At the HSE06 level, Mn₃Nb₂Ge [R3̄m] (remark: other calculations of this phase find no net moment) shows a magnetic moment of 11.83 μB/formula unit. At the r²SCAN level, NaFe2TiO6 [C2] shows a magnetic moment of 9.0 μB/formula unit. At the r²SCAN+rVV10 level, RhPdSe₂I₂ [C2/m] shows a magnetic moment of 0.00 μB/formula unit. According to r²SCAN, Fe₃SiO₅ [Pmn2₁] has a magnetic moment of 0.01 μB/formula unit. According to r²SCAN+U+rVV10, VTiKBr₆ [C2/c] has a magnetic moment of 4.00 μB/formula unit. At the r²SCAN level, InHgNa₂ [F4̄3m] shows a magnetic moment of 0.00 μB/formula unit. According to r²SCAN+U, CrZnF₄ [P1̄] (remark: the magnetic order is undecided) has a magnetic moment of 4.00 μB/formula unit. At the HSEsol level, AgBe2BS4 [I-42m] shows a magnetic moment of 0.00 μB/formula unit. According to r²SCAN, In2Si2O7 [P41212] has a magnetic moment of 0.00 μB/formula unit. According to r²SCAN+rVV10, Tl3VSe4 [I-43m] has a magnetic moment of 0.00 μB/formula unit. At the r²SCAN level, Sr2Pt2Al [Immm] shows a magnetic moment of 0.00 μB/formula unit. According to r²SCAN+U, O3-Ni₂Na₃SbO₆ has a magnetic moment of 0.00 μB/formula unit. According to rSCAN, FeNi [C2/m] has a magnetic moment of 3.51 μB/formula unit. At the BEEF-vdW level, NbCoGa5 [P4/mmm] shows a magnetic moment of 0.00 μB/formula unit. According to PBEsol, Mn6RuPtC2 [P4/mmm] (remark: doubtful; another spin order may be lower) has a magnetic moment of 7.74 μB/formula unit. At the PBEsol level, CaMn2P2 [P-3m1] (remark: other calculations of this phase find no net moment) shows a magnetic moment of 3.32 μB/formula unit.